Simulation summary

formula	space group	case	method	result
KPbMnBr6	P-31c	-	HSE06 hybrid DFT	maximum absolute site-projected moment within Mn spheres 4.55 Bohr magnetons; maximum absolute site-projected moment within Pb spheres 0.17 Bohr magnetons
Mg3MnN3	P63/mmc	-	r2SCAN shifted to the HSE06 gap	calculated energy difference ΔE (absorption onset minus band gap) 0.00 eV; absorption threshold for vertical transitions at α = 10 μm⁻¹ 1.71 eV; direct optical absorption coefficient α at λ = 589 nm 15 per μm; limiting efficiency of a 0.5-micrometre-thick solar cell based on the direct absorption spectrum 29.5 %
BiZnO3	R3	-	r2SCAN with HSE06 band edges	n-type Fermi-level limit below the conduction band edge 1.32 eV
W2RhCo	I4/mmm	-	HSE06 hybrid DFT	atomic volume 13.6 Å3/atom
Gd3Pb7	Cmmm	using the Gd3Sn7 cell parameters	GGA-PBEsol	polycrystalline P-wave velocity 3.272 km s⁻¹; isotropic aggregate V_S 1.733 km s⁻¹; Debye temperature (elastic) 196.3 K
α-Sr3(PO4)2	-	(10-11) surface, terminated by half a layer of Sr, with Sr and O beneath, from the bulk band edges	HSE06 hybrid DFT	valence band maximum below the vacuum level 5.56 eV
MgS	F-43m	-	PBEsol, with the gap widened to HSE06's	electronic dielectric constant with a scissor shift to the HSE06 band gap 3.7; ε_static (E_g widened to the HSE06 value) 6.1
Ca2Co4Ge3P	P4mm	-	r2SCAN meta-GGA	⟨V_Bader⟩(Ca) 12.8 Å^3; ⟨V_Bader⟩(Co) 13.5 Å^3; ⟨V_Bader⟩(Ge) 19.0 Å^3; ⟨V_Bader⟩(P) 18.6 Å^3